DFT results

Task: estimate the DFT-r2SCAN result for silver aluminum sulfide (AgAlS2) (space group R-3m, rhombohedral).
Answer: lattice vibrational entropy at 50 K 20.0 J/(mol K), lattice vibrational entropy at 100 K 43.6 J/(mol K), lattice vibrational entropy at 200 K 86.4 J/(mol K), lattice vibrational entropy at 298 K 119.6 J/(mol K), lattice vibrational entropy at 600 K 184.4 J/(mol K) and lattice vibrational entropy at 1000 K 234.4 J/(mol K)

Task: estimate the DFT-r2SCAN result for Zn-doped AgAl (Zn on 2/10 Al sites).
Answer: volume change vs. the unreacted elements -0.187 %, enthalpy of formation -0.0112 eV/atom and energy above the convex hull of competing phases 0.015 eV/atom

Task: estimate the DFT-r2SCAN result for Ni2 Sb2 Tb1 (space group P4/nmm, tetragonal) (remark: 4f levels left out).
Answer: convex hull distance ΔE_hull 89 meV/atom, DOS at the Fermi level 0.39 per eV per atom, γ_band 4.60 mJ/(mol K²), mass per unit volume 9.01 g/cm³ and E_form (SOC) -0.615 eV/atom

Q: What does r2SCAN+rVV10 give for Bi3 Ca7 N2 (space group I4/mmm, tetragonal)?
A: The convex hull distance ΔE_hull is 29 meV/atom, the cohesive energy is 3.90 eV/atom, the DOS at the Fermi level is 0.27 per eV per atom, the γ_band is 7.6 mJ/(mol K²), the mass per unit volume is 5.14 g/cm³ and the E_form (SOC) is -1.168 eV/atom.

Task: estimate the DFT-r2SCAN result for CrIrGa2 (space group Fm-3m).
Answer: convex hull distance ΔE_hull 34 meV/atom, cohesive energy 4.41 eV/atom, DOS at the Fermi level 0.43 per eV per atom, γ_band 4.04 mJ/(mol K²), mass per unit volume 11.33 g/cm³ and E_form (SOC) -0.331 eV/atom

Q: What does DFT-r2SCAN give for Au3 Ba2 Ga6 (space group P-62m, hexagonal)?
A: The convex hull distance ΔE_hull is 65 meV/atom, the cohesive energy is 3.36 eV/atom, the DOS at the Fermi level is 0.47 per eV per atom, the γ_band is 12.3 mJ/(mol K²), the mass per unit volume is 8.44 g/cm³ and the E_form (SOC) is -0.526 eV/atom.

Q: What does DFT-r2SCAN give for Ba5InGa5 (space group P-6m2)?
A: The convex hull distance ΔE_hull is 14 meV/atom, the cohesive energy is 2.95 eV/atom, the DOS at the Fermi level is 0.51 per eV per atom, the γ_band is 13.2 mJ/(mol K²) and the mass per unit volume is 5.37 g/cm³.

Task: estimate the PBEsol+DMFT result for Rh2 Ta1(0 0 1) (space group Cmcm, orthorhombic) (3.9 Å film).
Answer: Sommerfeld coefficient γ 9.447 mJ/(mol K²)

Task: estimate the DFT-r2SCAN result for Ag2 Pt5 Zn1 (space group I4/mmm, tetragonal).
Answer: convex hull distance ΔE_hull 42 meV/atom, cohesive energy 4.63 eV/atom, DOS at the Fermi level 0.80 per eV per atom, γ_band 15.12 mJ/(mol K²), mass per unit volume 16.86 g/cm³ and E_form (SOC) -0.161 eV/atom

Task: estimate the DFT-r2SCAN result for Ga5 O12 Sc3 (space group Ia-3d, cubic).
Answer: lattice vibrational entropy at 50 K 14 J/(mol K), lattice vibrational entropy at 100 K 74 J/(mol K), lattice vibrational entropy at 200 K 224 J/(mol K), lattice vibrational entropy at 298 K 358 J/(mol K), lattice vibrational entropy at 600 K 654 J/(mol K) and lattice vibrational entropy at 1000 K 894 J/(mol K)

Q: What does DFT-r2SCAN give for MgS2 (space group Pa-3)?
A: The wavenumber of the lowest-lying optical phonon at the Brillouin zone centre (negative if imaginary) is 127.0 cm^-1, the mean linear expansion coefficient α at room temperature is 11.20 ppm/K, the Grüneisen parameter at room temperature is 1.185, the isobaric heat capacity at room temperature is 66.18 J/(mol K) and the absolute entropy at 298.15 K is 72.18 J/(mol K).

Task: estimate the PET-MAD, harmonic, on a structure that the potential relaxed and DFT didn't result for GeTeSe (space group P21/c).
Answer: upper-to-lower edge frequency ratio of the lowest phonon band gap (machine-learning potential, 1 if no gap) 1.17, ZPE (MLIP) 26.1 meV/atom and S_vib (298 K, MLIP) 125.1 J/(mol K)